DFT results

DFT (r2SCAN) gives Rb2BaOsO6 (R-3, no. 148) a ΔE_f of -1.79 eV/atom. DFT (r2SCAN) gives CaAl12O19 (calcium hexaluminate) (P63/mmc, no. 194) an electron effective mass of 0.45 m₀. PET-MAD-S 1.6 (machine-learned potential) gives CaMgPd6 (P4/mmm, no. 123) (remark: without LO-TO splitting) an ω_max(Γ) of 255 cm⁻¹. DFT (r2SCAN) predicts that WZn6 (Fm-3m) has a μ_0M_s of 0.020 T and a spin polarisation at the Fermi level of -51 %. SevenNet-0 (machine-learned potential) predicts that RbKZn2P2 (P-3m1, no. 164) has a polycrystalline shear modulus in the Voigt-Reuss-Hill approximation of 16.51 GPa, a VRH Young's modulus of 42.37 GPa, an elastic modulus C11 of 78.06 GPa, an elastic modulus C12 of 34.91 GPa, an elastic modulus C13 of 13.28 GPa and an elastic modulus C33 of 39.97 GPa. r²SCAN+rVV10 predicts that C5H12ClN (P21/c) has a ΔE_f of -0.26 eV/atom. When Rb2Te (phase not stated) is measured, the band gap is 3.3 eV. hybrid DFT (HSE06) predicts that cubic dirubidium telluride has a calculated bandgap energy of 2.71 eV. r²SCAN+rVV10 gives Ag2SnTe3 (Imm2, no. 44) a wavelength of the dip in R(λ) of 620 nm and a minimum reflectance of the dip of 26 %. DFT (r2SCAN) gives Eu2AlH7 (C2/c) a shortest Al–H distance of 1.71 angstrom and a shortest Eu–H distance of 2.36 angstrom. DFT (r2SCAN) predicts that LaY2Al2 (P4/mbm, no. 127) has a plasma frequency of 2.63 eV, an rms band velocity at the Fermi level of 2.98 ×10⁵ m/s, a figure of merit ρ_0λ of 22.7 ×10⁻¹⁶ Ω m², a ħω_p,min of 2.28 eV, a ħω_p (max) of 3.22 eV and a resistivity–mean free path product along the best axis of 15.0 ×10⁻¹⁶ Ω m². DFT (r2SCAN) gives YWFe11 (Imm2) a μ_0M_s of 1.74 T and a spin polarisation at the Fermi level of 7 %. r²SCAN shifted to the HSE06 gap gives Ca3BN3 (P63/m, no. 176) a calculated absorption onset energy minus bandgap of 0.26 eV, a photon energy at which the direct absorption coefficient reaches 10 μm⁻¹ of 3.07 eV, an α_direct at λ = 589 nm of 0.00 per μm and a theoretical maximum power conversion efficiency of a 0.5 μm thick solar cell from direct absorption of 10.1 %. r²SCAN+rVV10 predicts that Tl2AgICl4 (P2/m, no. 10) has a conduction-band effective mass along the [10−1] axis of 0.15 m₀, an electron m* (∥ b) of 3.6 m₀ and an electron mass in a direction 25° away from the perpendicular to the b–c plane of 6.6 m₀. PET-MAD-S 1.6 (machine-learned potential) gives Pd4AgAuSn2 (P4/nmm) (2 + 2 superlattice) a ΔE_f of -0.38 eV/atom. G0W0 with spin-orbit coupling predicts that RuSi2 (Cmce, no. 64) has a calculated bandgap energy of 1.02 eV. DFT (r2SCAN) gives SrRh2Cu (R3m, no. 160) an elastic modulus c11 of 217 GPa, an elastic modulus c12 of 91.2 GPa, an elastic modulus c13 of 17.7 GPa, an elastic modulus c33 of 114 GPa, an elastic modulus c44 of 11.2 GPa and an elastic modulus c14 of 6.3 GPa. HSE06+SOC predicts that p-type carriers in orthorhombic-II hafnium(IV) oxide has a S (900 K, doping 1e+18 cm⁻³) of 822 μV K⁻¹, a S (900 K, doping 1e+19 cm⁻³) of 624 μV K⁻¹, a S (900 K, doping 1e+20 cm⁻³) of 426 μV K⁻¹ and a S (900 K, doping 1e+21 cm⁻³) of 236 μV K⁻¹. PBEsol+DMFT gives L10 NiFe (P4/mmm) a largest local d moment surviving at long times in the paramagnet of 2.219 Bohr magnetons and a highest instantaneous on-site magnetic moment of the d electrons of 2.578 Bohr magnetons. r²SCAN+rVV10 with HSE06 band edges predicts that a V_Re center in Re6Se7I4 (R3c, no. 161) (18b site (0.16, 0.02, 0.57), in equilibrium with the compound's decomposition products) (remark: further charges may be stable) has a formation energy (charge +1, Fermi level at VBM) of 2.89 eV, a formation energy (charge 0, Fermi level at VBM) of 3.39 eV, a formation energy (charge -1, Fermi level at VBM) of 4.51 eV, a formation energy (charge -2, Fermi level at VBM) of 6.42 eV and a formation energy (charge -3, Fermi level at VBM) of 8.85 eV. DFT (r2SCAN) gives Pr2Ni2In (P4/mbm, no. 127) an incompressibility of 74 GPa. r²SCAN+rVV10 gives Ba2RhPdBi4 (Amm2) a hyperbolic bandwidth of 0.00 eV and an absorptive part ε_2 of the interband dielectric function averaged from 800 to 2500 nm of 31. r²SCAN+rVV10 predicts that a film of V3B2 (100) on BaS3 (100) (remark: this method failed a lab check: work of separation) has an interfacial work of separation of 3.46 J m-2. r²SCAN+rVV10 predicts that a film of Ru4Si3 (001) on Cr3C (011) has an interfacial work of separation of 5.10 J m-2, a d_min (film–substrate) of 2.02 angstrom and an interfacial contact potential of 0.35 eV. r²SCAN+U and HSE06 predicts that YMnFeO5 (Pbam, no. 55) has a low-frequency dielectric constant of 15.2. DFT (r2SCAN) gives Ti2ReB2 (P4/mbm, no. 127) a bare conduction-electron plasma energy E_p of 3.97 eV, a minimum unscreened ħω_p over polarizations of 3.11 eV, an energy of the lowest plasmon mode of 13.52 eV, a solar absorptance α_s (opaque) of 46 %, a T_lum (film thickness 10 nm) of 24 % and a hyperbolic bandwidth of 0.00 eV. DFT (r2SCAN) gives IrCu3 (R-3m, no. 166) a N_5d(E_F) of Ir in states/(eV·Ir atom) of 1.20 and a N_3d(E_F) of Cu in states/(eV·Cu atom) of 0.13. DFT (r2SCAN) predicts that LiBa2Fe2N3 (C2/c, no. 15) has a c_V(298 K) of 0.378 J/(g K). In experiments on CdTe (F-43m), the band gap is 1.45 eV (bulk). AM05 predicts that CdTe (cadmium(II) telluride) has a calculated bandgap energy of 0.68 eV. RPA@r²SCAN predicts that KInO2 (P-3m1, no. 164) has a ΔE_f of -1.79 eV/atom. r²SCAN with HSE06 band edges predicts that an Er_Zr center in polar orthorhombic zirconium(IV) oxide (growth conditions giving the lowest defect formation energy) has a formation energy (charge +1, Fermi level at VBM) of 1.10 eV, a formation energy (charge 0, Fermi level at VBM) of 1.83 eV and a formation energy (charge -1, Fermi level at VBM) of 2.57 eV. DFT (LDA) predicts that SbNS (P21/c) has a direction-averaged hole mass m_h (harmonic mean) of 0.373 m₀. hybrid DFT (HSE06) predicts that CaIn2SnO6 (R3, no. 146) (at 3 GPa) has a length of lattice vector a of 5.492 angstrom, a lattice parameter c of 14.62 angstrom, a ρ of 6.320 g/cm³, a mean nearest-neighbour (NN) spacing of 2.095 angstrom, a min. Ca–1NN distance of 2.242 angstrom and a longest Ca–neighbour distance in the first coordination sphere of 2.427 angstrom.